O3-sodium chromite(10-14) surface (#166) by HSE06, as a correction to r2SCAN+rVV10 -> surface HSE06 ionization potential 5.03 eV, depth of the HSE06 conduction band edge below the vacuum level at the most stable surface 0.15 eV
ordered GaSe<sub>0.75</sub>S<sub>0.25</sub> (#156) by hybrid DFT (HSE06) -> magnetization M 0.00 μ_B/atom
Hf2MnRu3 (R-3m) by DFT (r2SCAN) -> volume 16.0 A^3/atom
TiSr<sub>3</sub>O<sub>5</sub>(1 0 1) surface (#140) by band alignment in G0W0 (on r2SCAN's bands) (remark: about 2.7 eV less on a face of like energy; the crystal distorts in a learned potential) -> surface G₀W₀ ionization energy (IE) of the lowest-energy facet 6.03 eV, G0W0 electron affinity of the most stable surface 0.58 eV
RbIn2PuI6 (R3) by r2SCAN+rVV10 -> calculated minimum direct band gap 0.77 eV, calculated E<sub>g</sub>^SOC 0.83 eV
ErNaSe<sub>2</sub> (#166) by DFT (r2SCAN) -> average on-site harmonic force constant for sodium 29 N/m, average on-site harmonic force constant for erbium 123 N/m, average on-site harmonic force constant for selenium 94 N/m
CuAuI2 (Pm) by r2SCAN+rVV10 -> b-axis hole mass m<sub>h</sub>,b 0.22 m0, hole band mass in a direction inclined at 16° to [001] 0.91 m0, hole effective mass at 16° from the normal to the bc plane 4.5 m0
HfZrInN (P2/m), 1 + 1 superlattice by MACE-MPA-0 (machine-learned potential) -> volume 17.2 A^3/atom
Pa4H15 (I-43d) by DFT (r2SCAN) -> magnitude of m<sub>s</sub>(Pa) with SOC 0.70 μB, net spin moment μ<sub>S</sub> from a spin-orbit calculation 4.73 μB per formula unit
Ga<sub>2</sub>MgSe<sub>2</sub>S<sub>2</sub> (#166), Vac<sub>Mg</sub> by r2SCAN+rVV10 with HSE06 band edges -> (−1/−2) level relative to the valence band maximum 1.25 eV, (−1/−2) level's depth below the conduction band minimum 1.13 eV
Sn3O4 (P42/mbc), at 600 K by DFT (r2SCAN) -> frequency at 50% cumulative lattice thermal conductivity 36 1/cm, frequency at 90% cumulative lattice thermal conductivity 183 1/cm
Rh<sub>3</sub>La<sub>4</sub>Ge (#25) by DFT (r2SCAN) -> K<sub>0</sub> 75 GPa
Ga<sub>4</sub>InAlCu<sub>2</sub>La<sub>2</sub> (#25), +1.5% biaxial strain in the (100) plane, other dimensions held by WC+SOC -> DOS within ~0.2 eV of E<sub>F</sub> 0.301 states/eV per atom
RhLaCa<sub>3</sub> (#12) by DFT (r2SCAN) -> E above hull 21 meV atom⁻¹, E<sub>coh</sub> per atom 3.43 eV per atom, mass density 3.41 g/cm3
VScSbO<sub>6</sub> (#15) by r2SCAN+U -> elastic stiffness constant C<sub>11</sub> 341 GPa, elastic stiffness constant C<sub>12</sub> 158 GPa, elastic stiffness constant C<sub>13</sub> 117 GPa, elastic stiffness constant C<sub>22</sub> 315 GPa, elastic stiffness constant C<sub>23</sub> 113 GPa, elastic stiffness constant C<sub>33</sub> 217 GPa
Nb<sub>4</sub>PdCo<sub>2</sub>Se<sub>12</sub> (#12) by r2SCAN+rVV10 -> formation energy per atom -0.79 eV per atom
LaWO4 (Cmmm) by DFT-PBEsol (remark: without LO-TO splitting) -> highest-frequency Γ mode without LO–TO splitting 784 1/cm
Be<sub>2</sub>Ti<sub>3</sub>Si<sub>3</sub>(1 3 0) surface (#63) by DFT (r2SCAN) -> γ<sub>surf</sub> 1.92 J m⁻²
CuPt<sub>2</sub>Sr<sub>2</sub> (#71) by DFT (r2SCAN) -> ω<sub>p</sub> 4.2 eV, root mean square electron velocity on the Fermi surface 0.70 ×10⁶ m/s, Allen–Dynes logarithmically averaged phonon energy 9.9 meV, ħω̄_2 11 meV, product λ⟨ω²⟩ of electron-phonon coupling strength and mean-square phonon energy 26 meV², phonon energy at which the cumulative electron-phonon coupling λ(ω) reaches half its total 9.9 meV
In<sub>4</sub>Pt<sub>13</sub>La<sub>6</sub> (#229) by DFT (r2SCAN) -> calculated energy band gap 0.00 eV
Sc5GaGe2 (I4/mcm) by DFT (r2SCAN) -> ε″ (interband, 0.5 eV) 57, ε″ (interband, 0.75 eV) 34, ε″ (interband, 1 eV) 35, ε″ (interband, 1.25 eV) 31, ε″ (interband, 1.5 eV) 20, ε″ (interband, 2 eV) 13
Ca2Au3Ga4Sn (P-4m2) by DFT (r2SCAN) -> V<sub>zz</sub>(Ca) 1.73 ×10²¹ V/m², calcium electric field gradient (EFG) asymmetry parameter 0.18, absolute value of eQV_zz/h at the calcium nucleus 1.71 MHz, Ca NQR frequency ν<sub>NQR</sub> (highest line) 0.365 MHz, V<sub>zz</sub>(Sn) -12.7 ×10²¹ V/m², tin electric field gradient (EFG) asymmetry parameter 0.00
AgRuLa<sub>3</sub> (#2) by DFT (r2SCAN) -> n(La 5d) per atom summed over filled states 2.2, La 5d-band center vs. E<sub>F</sub> (occupied states) -1.62 eV, n(La 4f) per atom summed over filled states 0.2, La 4f-band center vs. E<sub>F</sub> (occupied states) -1.64 eV, n(Ru 4d) per atom summed over filled states 7.3, Ru 4d-band center vs. E<sub>F</sub> (occupied states) -2.18 eV
TiCu<sub>4</sub>Se<sub>4</sub> (#215), temperature: 300 by Boltzmann equation in PET-MAD, on a structure that the potential relaxed and DFT didn't -> wave-like tunneling fraction of κ<sub>L</sub> at room temperature from the Boltzmann transport equation with a machine learning potential 4.00 %, four-phonon scattering fraction for heat-carrying phonons at room temperature (BTE, MLIP) 18.0 %, phonon mean-free-path at a normalised accumulated thermal conductivity of 0.5 at room temperature (Peierls–Boltzmann equation, ML interatomic potential) 97.6 nm, MLIP lattice thermal conductivity in the a direction at room temperature from the phonon BTE 3.06 W/(m K), lattice thermal conductivity along the b axis at room temperature from the Boltzmann transport equation with a machine-learning potential 3.06 W/(m K), κ<sub>ph</sub> ∥ c (300 K, BTE, ML potential) 3.06 W/(m K)
Pd<sub>5</sub>Sc<sub>6</sub>Ge (#10) by DFT (r2SCAN) -> unscreened Drude plasma energy 4.09 eV, lowest unscreened intraband plasma energy over electric-field directions 3.85 eV, lowest bulk plasmon energy 12.08 eV, Q<sub>LSP</sub> (−ε′/ε″) at 633 nm 0.57, percentage of solar radiation absorbed by an opaque slab 41 %, visible transmittance T<sub>vis</sub> at a film thickness of 10 nm 55 %
BiZn<sub>4</sub>TeSBr (#119) by rev-vdW-DF2 (remark: doubtful: it relaxed to a cell whose proportions differ from the given one's by over 8%) -> DOS within ~0.2 eV of E<sub>F</sub> 0.414 states/eV per atom
ScHBr<sub>2</sub> (#160) by r2SCAN+rVV10 -> DOS effective mass m<sub>d</sub>* of the conduction band 5.7 m0, CB effective density of states at room temperature 3.4e+20 cm^-3, CB1–CB2 separation 0.16 eV, hole eff. mass 1.1 m0, m<sub>dh</sub>* 1.5 m0, effective density of states at the valence band edge at room temperature 4.6e+19 cm^-3
RhPtScMg (#216) by optPBE-vdW -> lowest optical-branch frequency at the BZ center (negative for an imaginary mode) 126.4 1/cm
ZnPdLa<sub>2</sub>As<sub>2</sub>O<sub>2</sub> (#115), -0.8% uniaxial strain along [100] by MACE-MPA-0 (machine-learned potential) -> lowest optical-branch frequency at the BZ center (negative for an imaginary mode) 57.63 1/cm
Cd<sub>5</sub>PbTe<sub>6</sub> (#146) by DFT (r2SCAN) -> volume 37.1 A^3/atom
Ag2Cr2O7 (C2/m) by r2SCAN shifted to the HSE06 gap -> index of refraction along a at a wavelength of 589 nm 2.84, n<sub>b</sub>(589 nm) 3.78, RI (λ = 589 nm, ⊥ ab plane) 3.86
Hf<sub>2</sub>LiN<sub>3</sub> (#63) by DFT (r2SCAN) -> ΔE(VB1–VB2) 0.09 eV